compound	symmetry	functional	μ_0M_s [T]	P(E_F) [%]
Cu₂PtSc₆	No. 71	r2SCAN	0.042	14